Calculated properties

## Na2Lu4Si9ON16 [Cm]
DFT (r2SCAN) results
cell volume V: 753.9 Å³
number of atoms in the cell: 64

## Li2RhPtGa4 [R-3m]
DFT (r2SCAN) results
conventional cell volume (hexagonal axes): 333.2 Å³
number of formula units Z: 3
volume per atom: 13.88 Å³

## PtPdAuGa [P4mm]
HSE12s results
volume of the conventional unit cell: 61.28 Å³
number of atoms in the cell: 4

## NiAg3 [Cmmm]
PET-OMat-S (machine-learned potential) results
volume of the unit cell: 127.8 Å³
number of atoms in the cell: 8

## Pb4SSeTe2 [P2/m]
GFN1-xTB (tight binding) results
volume of the conventional unit cell (8 atoms): 217.2 Å³
volume per atom: 27.15 Å³

## DyErO2S [P3m1]
DFT (r2SCAN) results
unit cell volume: 80.35 Å³
number of formula units Z: 1

## δ-WN
DFT (PBE) results
unit cell volume: 20.67 Å³
number of formula units Z: 1
volume per atom: 10.34 Å³

## Pd3TeSe3 [Cm]
SevenNet-0 (machine-learned potential) results
conventional cell volume (14 atoms): 289.3 Å³

## Bi4Cu4S9 [Pnma]
DFT (r2SCAN) results
volume of the conventional unit cell (68 atoms): 1454 Å³

## GdRe4GeB [Cmmm]
DFT (r2SCAN) results
cell volume V: 433.2 Å³
number of atoms in the cell: 28

## Ag2In [P63/mmc]
MACE-MPA-0 (machine-learned potential) results
cell volume (6 atoms): 118.7 Å³

## CuTaO3 [C2/m]
r²SCAN+U results
cell volume V (40 atoms): 584.4 Å³
volume per atom: 14.61 Å³

## Rb2CoCrS4 [Fddd]
r²SCAN+rVV10 results
cell volume V: 1636 Å³
number of formula units Z: 8

## CaIrSn [P4/nmm]
PET-OMat-S (machine-learned potential) results
unit cell volume (Z = 2): 141.5 Å³

## Mg7Ga2 [P-31m]
DFT (r2SCAN) results
conventional cell volume (Z = 1): 188.4 Å³

## RePdP2 [C2/m]
r²SCAN+rVV10 results
unit cell volume (Z = 4): 252.8 Å³

## Ru3Co2Al5 [P2/m]
DFT (PBE) results
volume of the unit cell: 128.5 Å³
number of atoms in the cell: 10

## HfO2 [Pa-3]
DFT (LDA) results
unit cell volume: 133.0 Å³
number of formula units Z: 4
volume per atom: 11.08 Å³

## rock-salt AgCl [Fm-3m]
PET-MAD-S 1.6+D3(BJ) (machine-learned potential) results
unit cell volume: 167.2 Å³
number of formula units Z: 4
volume per atom: 20.90 Å³

## BaC2 [P4/mmm]
DFT (r2SCAN) results
conventional cell volume (Z = 1): 60.72 Å³
volume per atom: 20.24 Å³

## Bi4S3O4 [Amm2]
SevenNet-l3i5 (machine-learned potential) results
cell volume V (Z = 2): 414.6 Å³

## WSnS4 [Cmmm]
DFT (PBEsol) results
unit cell volume (Z = 2): 250.5 Å³
volume per atom: 20.87 Å³

## NbAl3 [Pmm2]
DFT (r2SCAN) results
unit-cell volume (Z = 1): 64.75 Å³

## NbRu3 [P6_3/mmc]
DFT (r2SCAN) results
volume of the conventional unit cell: 116.2 Å³
number of formula units Z: 2